GeSi3C6 (space group Cm, no. 8), at 15 GPa; DFT-PBEsol; V/N: 9.1 Å³/atom
SnGa4Pd3Ba2 (space group P-4m2, no. 115); DFT-r2SCAN; barium 5d density of states at the Fermi energy per eV per barium atom: 0.60; palladium 4d density of states at the Fermi energy per eV per palladium atom: 0.24; gallium 4s density of states at the Fermi energy per eV per gallium atom: 0.054; gallium 4p density of states at the Fermi energy per eV per gallium atom: 0.68; tin 5s density of states at the Fermi energy per eV per tin atom: 0.057; tin 5p density of states at the Fermi energy per eV per tin atom: 0.21
Y2ZnSe4 (space group Fd-3m); r²SCAN+rVV10 with HSE06 band edges; p-type limit of EF − EV: 0.24 eV; n-type pinning energy below the conduction band minimum: -1.00 eV
W3ZnK4O12 (space group P-1, no. 2); DFT-r2SCAN; E_coh with spin-orbit coupling: 5.39 eV per atom